| Crystal | Space group | Functional | Result |
|---|---|---|---|
| tetragonal CuPd₄Ca₂Sb₃ | P4̄m2 | r2SCAN | interband contribution to ε2 at 3 eV 7.5; interband contribution to ε2 at 5 eV 6.1 |
| orthorhombic Ir₅Nb₂Ti | Pbam | r2SCAN | interband contribution to ε2 at 0.5 eV 72; interband contribution to ε2 at 0.75 eV 60; interband contribution to ε2 at 1 eV 47; interband contribution to ε2 at 1.25 eV 38; interband contribution to ε2 at 1.5 eV 35; interband contribution to ε2 at 2 eV 32 |
| Mg2Zn2Ga7 | C2/m | r2SCAN | interband contribution to ε2 at 0.5 eV 170; interband contribution to ε2 at 0.75 eV 121; interband contribution to ε2 at 1 eV 87; interband contribution to ε2 at 1.25 eV 70; interband contribution to ε2 at 1.5 eV 55; interband contribution to ε2 at 2 eV 30 |
| Ni2AuTe3 | P-3m1 | r2SCAN | interband contribution to ε2 at 3 eV 11; interband contribution to ε2 at 5 eV 6.9 |